Calculations on K₂UTe₃O₁₂ in R-3m, No. 166 with r2SCAN meta-GGA yield an absolute value of the spin moment μ_S at the U site (SOC included) of 0.87 Bohr magnetons. Calculations on Gd₃CuSnS₇ in P6₃, No. 173 with r2SCAN meta-GGA yield an absolute value of the spin moment μ_S at the Gd site (SOC included) of 6.94 Bohr magnetons and a total spin magnetic moment with spin-orbit coupling of 6.97 μB per formula unit. With r2SCAN meta-GGA, we obtain for Lu₆FeSb₂ in P-62m, No. 189 an absolute value of the spin moment μ_S at the Fe site (SOC included) of 2.41 Bohr magnetons and a total spin magnetic moment with spin-orbit coupling of 0.91 μB per formula unit. With r2SCAN meta-GGA, we obtain for K₂OsO₃ in P6₃/m, No. 176 an absolute value of the spin moment μ_S at the Os site (SOC included) of 0.69 Bohr magnetons and an absolute value of the spin moment μ_S at the O site (SOC included) of 0.18 Bohr magnetons. With r2SCAN meta-GGA, we obtain for MnCoPtGa in F-43m an absolute value of the spin moment μ_S at the Mn site (SOC included) of 3.61 Bohr magnetons, an absolute value of the spin moment μ_S at the Co site (SOC included) of 1.52 Bohr magnetons, an absolute value of the spin moment μ_S at the Pt site (SOC included) of 0.22 Bohr magnetons and a total spin magnetic moment with spin-orbit coupling of 5.13 μB per formula unit. Calculations on VRe₂O₉ in Cmc2₁, No. 36 with r²SCAN+U+rVV10 yield an absolute value of the spin moment μ_S at the V site (SOC included) of 0.67 Bohr magnetons. Calculations on NaLiPaTe3 in Cmcm with r²SCAN+rVV10 yield an absolute value of the spin moment μ_S at the Pa site (SOC included) of 0.98 Bohr magnetons. With r2SCAN meta-GGA, we obtain for HfTa2Mn9 in R-3m an absolute value of the spin moment μ_S at the Ta site (SOC included) of 0.18 Bohr magnetons. Calculations on Ag2ZnAuF6 in P-1 with r2SCAN meta-GGA yield an absolute value of the spin moment μ_S at the Au site (SOC included) of 0.51 Bohr magnetons. Calculations on Cs₃Li₂NpBr₉ in P-3m1, No. 164 with r²SCAN+U yield an absolute value of the spin moment μ_S at the Np site (SOC included) of 2.83 Bohr magnetons. Calculations on ScHf₃Co₄ in Pmmm, No. 47 with r2SCAN meta-GGA yield an absolute value of the spin moment μ_S at the Sc site (SOC included) of 0.25 Bohr magnetons, an absolute value of the spin moment μ_S at the Hf site (SOC included) of 0.21 Bohr magnetons, an absolute value of the spin moment μ_S at the Co site (SOC included) of 1.34 Bohr magnetons and a total spin magnetic moment with spin-orbit coupling of 3.15 μB per formula unit. With r2SCAN meta-GGA, we obtain for La2CoSn4 in Amm2 an absolute value of the spin moment μ_S at the Co site (SOC included) of 1.32 Bohr magnetons.